Computed values

Formula, Symmetry, Theory, Result
LiAg7, Fm-3m, r²SCAN, unit cell volume 544.8 Å³; number of formula units Z 4; volume per atom 17.02 Å³
HgNaPS₄, #82, PBEsol, unit cell volume (Z = 2) 368.4 Å³
Ag₂Ca₅In, #140, r²SCAN, unit cell volume (32 atoms) 972.8 Å³
GeS₂Sn₄Te₃, #139, HSE06, unit cell volume (20 atoms) 561.5 Å³
TiTaWCo9, P4mm, PBEsol, unit cell volume (12 atoms) 134.5 Å³
Cl₂Fr₂I₃Na₃, #8, HSE06, unit cell volume 798.3 Å³; number of atoms in the cell 20
Ir₃Se₂Te₄, #12, r²SCAN, unit cell volume (Z = 2) 415.6 Å³
argyrodite BrLi₆O₅P, -, MACE-MPA-0 (machine-learned potential), unit cell volume (Z = 4) 595.7 Å³; volume per atom 11.46 Å³
GeN₂OSi, #9, LDA, unit cell volume 253.3 Å³; number of atoms in the cell 20
Mg2STe, R3m, RPBE, unit cell volume (hexagonal axes) 357.6 Å³; number of formula units Z 3
Co₂GaZn, #225, HSE06, unit cell volume (Z = 4) 183.0 Å³; volume per atom 11.44 Å³
Dy₂Rh₃Si₅, #15, r²SCAN, unit cell volume (Z = 4) 647.6 Å³
bcc Ca, -, MACE-MPA-0 (machine-learned potential), unit cell volume (2 atoms) 83.62 Å³; volume per atom 41.81 Å³
LiYZn₁₇, #160, r²SCAN, unit cell volume (hexagonal axes) 873.2 Å³; number of formula units Z 3
Pd₂Sn, #36, r²SCAN, unit cell volume (Z = 8) 412.9 Å³
Mn3Si, P4/mmm, MACE-MPA-0 (machine-learned potential), unit cell volume 43.57 Å³; number of formula units Z 1